Calculated properties

| Compound | Symmetry | Method | Remark | Result |
|---|---|---|---|---|
| CoMnCrSi | F4̄3m, no. 216 | DFT (r2SCAN) | - | 11 component of the elastic stiffness tensor in Voigt notation 252 GPa; 12 component of the elastic stiffness tensor in Voigt notation 121 GPa; 44 component of the elastic stiffness tensor in Voigt notation 144 GPa |
| Ru₂Ca₂O₇ | Ima2, no. 46 | DFT (r2SCAN) | - | 11 component of the elastic stiffness tensor in Voigt notation 259 GPa; 12 component of the elastic stiffness tensor in Voigt notation 103 GPa; 13 component of the elastic stiffness tensor in Voigt notation 120 GPa; 22 component of the elastic stiffness tensor in Voigt notation 230 GPa; 23 component of the elastic stiffness tensor in Voigt notation 86.5 GPa; 33 component of the elastic stiffness tensor in Voigt notation 336 GPa |
| Ca3YSb2 | Immm | r2SCAN+rVV10 | - | 44 component of the elastic stiffness tensor in Voigt notation 25.7 GPa; 55 component of the elastic stiffness tensor in Voigt notation 27.6 GPa; 66 component of the elastic stiffness tensor in Voigt notation 35.4 GPa |
| C16H20O | P21 | r2SCAN+rVV10 | - | 11 component of the elastic stiffness tensor in Voigt notation 16.1 GPa; 12 component of the elastic stiffness tensor in Voigt notation 6.7 GPa; 13 component of the elastic stiffness tensor in Voigt notation 9.6 GPa; 22 component of the elastic stiffness tensor in Voigt notation 13.7 GPa; 23 component of the elastic stiffness tensor in Voigt notation 9.0 GPa; 33 component of the elastic stiffness tensor in Voigt notation 23.2 GPa |
| TiNi2Cu | Pmmn | DFT (r2SCAN) | - | 44 component of the elastic stiffness tensor in Voigt notation 70.6 GPa; 55 component of the elastic stiffness tensor in Voigt notation 47.7 GPa; 66 component of the elastic stiffness tensor in Voigt notation 59.0 GPa |
| AlGaMnSe₄ | I4̄, no. 82 | r2SCAN+rVV10 and HSE06 | - | 11 component of the elastic stiffness tensor in Voigt notation 57.4 GPa; 12 component of the elastic stiffness tensor in Voigt notation 27.2 GPa; 13 component of the elastic stiffness tensor in Voigt notation 35.8 GPa; 33 component of the elastic stiffness tensor in Voigt notation 62.1 GPa; 44 component of the elastic stiffness tensor in Voigt notation 32.7 GPa; 66 component of the elastic stiffness tensor in Voigt notation 26.6 GPa |
| Li₂CsBS₃ | Pnma, no. 62 | DFT (r2SCAN) | - | 44 component of the elastic stiffness tensor in Voigt notation 11.5 GPa; 55 component of the elastic stiffness tensor in Voigt notation 17.7 GPa; 66 component of the elastic stiffness tensor in Voigt notation 13.6 GPa |
| CrBa₂N₃ | P1̄, no. 2 | DFT (r2SCAN) | - | 44 component of the elastic stiffness tensor in Voigt notation 44.9 GPa; 55 component of the elastic stiffness tensor in Voigt notation 39.0 GPa; 66 component of the elastic stiffness tensor in Voigt notation 21.1 GPa; 14 component of the elastic stiffness tensor in Voigt notation 2.7 GPa; 15 component of the elastic stiffness tensor in Voigt notation -2.5 GPa; 16 component of the elastic stiffness tensor in Voigt notation -6.7 GPa |
| MnAg₆F₁₂ | R3̄, no. 148 | r2SCAN+U | - | 15 component of the elastic stiffness tensor in Voigt notation -1.6 GPa |
| In₅ZnZr₆ | Cmmm, no. 65 | DFT (r2SCAN) | - | 11 component of the elastic stiffness tensor in Voigt notation 143 GPa; 12 component of the elastic stiffness tensor in Voigt notation 77.8 GPa; 13 component of the elastic stiffness tensor in Voigt notation 83.1 GPa; 22 component of the elastic stiffness tensor in Voigt notation 142 GPa; 23 component of the elastic stiffness tensor in Voigt notation 83.8 GPa; 33 component of the elastic stiffness tensor in Voigt notation 137 GPa |
| LuPd3 | Pm-3m | DFT (r2SCAN) | - | 11 component of the elastic stiffness tensor in Voigt notation 194 GPa; 12 component of the elastic stiffness tensor in Voigt notation 126 GPa; 44 component of the elastic stiffness tensor in Voigt notation 81.3 GPa |
| MnW₂VB₄ | Pmm2, no. 25 | DFT (r2SCAN) | - | 44 component of the elastic stiffness tensor in Voigt notation 219 GPa; 55 component of the elastic stiffness tensor in Voigt notation 209 GPa; 66 component of the elastic stiffness tensor in Voigt notation 262 GPa |
| Pd₅Se | C2/m, no. 12 | DFT (r2SCAN) | - | 46 component of the elastic stiffness tensor in Voigt notation 14.6 GPa |
| BaO | P6₃/m, no. 176 | r2SCAN+rVV10 | - | 11 component of the elastic stiffness tensor in Voigt notation 42.5 GPa; 12 component of the elastic stiffness tensor in Voigt notation 27.6 GPa; 13 component of the elastic stiffness tensor in Voigt notation 40.8 GPa; 33 component of the elastic stiffness tensor in Voigt notation 61.2 GPa; 44 component of the elastic stiffness tensor in Voigt notation 6.0 GPa |
| Zn₃MnSr₂Ge₄ | P4̄m2, no. 115 | DFT (r2SCAN) | - | 11 component of the elastic stiffness tensor in Voigt notation 112 GPa; 12 component of the elastic stiffness tensor in Voigt notation 46.1 GPa; 13 component of the elastic stiffness tensor in Voigt notation 36.2 GPa; 33 component of the elastic stiffness tensor in Voigt notation 126 GPa; 44 component of the elastic stiffness tensor in Voigt notation 49.8 GPa; 66 component of the elastic stiffness tensor in Voigt notation 36.6 GPa |
| CuLa₃ | Cmcm, no. 63 | DFT (r2SCAN) | - | 44 component of the elastic stiffness tensor in Voigt notation 4.1 GPa; 55 component of the elastic stiffness tensor in Voigt notation 13.7 GPa; 66 component of the elastic stiffness tensor in Voigt notation 12.6 GPa |
| V₅Tl₃O₁₄ | P31m, no. 157 | DFT (r2SCAN) | - | 11 component of the elastic stiffness tensor in Voigt notation 140 GPa; 12 component of the elastic stiffness tensor in Voigt notation 75.1 GPa; 13 component of the elastic stiffness tensor in Voigt notation 25.5 GPa; 33 component of the elastic stiffness tensor in Voigt notation 25.7 GPa; 44 component of the elastic stiffness tensor in Voigt notation 16.0 GPa; 15 component of the elastic stiffness tensor in Voigt notation 0.8 GPa |
| MgSc₃N | P2₁/m, no. 11 | DFT (r2SCAN) | - | 44 component of the elastic stiffness tensor in Voigt notation 27.3 GPa; 55 component of the elastic stiffness tensor in Voigt notation 23.5 GPa; 66 component of the elastic stiffness tensor in Voigt notation 68.8 GPa; 15 component of the elastic stiffness tensor in Voigt notation 15.0 GPa; 25 component of the elastic stiffness tensor in Voigt notation -14.8 GPa; 35 component of the elastic stiffness tensor in Voigt notation 3.5 GPa |
| C₅H₁₁F₃N₂ | P1̄, no. 2 | r2SCAN+rVV10 | - | 44 component of the elastic stiffness tensor in Voigt notation 8.9 GPa; 55 component of the elastic stiffness tensor in Voigt notation 7.7 GPa; 66 component of the elastic stiffness tensor in Voigt notation 4.6 GPa; 14 component of the elastic stiffness tensor in Voigt notation -0.8 GPa; 15 component of the elastic stiffness tensor in Voigt notation 1.8 GPa; 16 component of the elastic stiffness tensor in Voigt notation -0.7 GPa |
| CuPd₃La₂ | Pmm2, no. 25 | DFT (r2SCAN) | - | 44 component of the elastic stiffness tensor in Voigt notation 6.7 GPa; 55 component of the elastic stiffness tensor in Voigt notation 19.6 GPa; 66 component of the elastic stiffness tensor in Voigt notation 23.2 GPa |
| In₂Pt₃Pd₂ | C2/m, no. 12 | DFT (r2SCAN) | - | 46 component of the elastic stiffness tensor in Voigt notation 16.7 GPa |
| GaYTe₃ | Ama2, no. 40 | r2SCAN+rVV10 | elastically unstable | 11 component of the elastic stiffness tensor in Voigt notation 64.4 GPa; 12 component of the elastic stiffness tensor in Voigt notation 10.9 GPa; 13 component of the elastic stiffness tensor in Voigt notation 13.4 GPa; 22 component of the elastic stiffness tensor in Voigt notation 21.2 GPa; 23 component of the elastic stiffness tensor in Voigt notation 5.2 GPa; 33 component of the elastic stiffness tensor in Voigt notation 52.7 GPa |
| Ru₃Ho₂Ge₅ | Ibam, no. 72 | DFT (r2SCAN) | - | 44 component of the elastic stiffness tensor in Voigt notation 91.7 GPa; 55 component of the elastic stiffness tensor in Voigt notation 60.1 GPa; 66 component of the elastic stiffness tensor in Voigt notation 71.4 GPa |
| C₁₂H₁₀N₂O₅Pb | Cc, no. 9 | r2SCAN+rVV10 | - | 44 component of the elastic stiffness tensor in Voigt notation 4.7 GPa; 55 component of the elastic stiffness tensor in Voigt notation 13.8 GPa; 66 component of the elastic stiffness tensor in Voigt notation 13.9 GPa; 15 component of the elastic stiffness tensor in Voigt notation -0.5 GPa; 25 component of the elastic stiffness tensor in Voigt notation -2.2 GPa; 35 component of the elastic stiffness tensor in Voigt notation 4.7 GPa |